Calculated properties

We ran PBEsol on B4SbAsP2 in Pm (2 + 2 superlattice) and found that its formation energy is -0.06 eV per atom.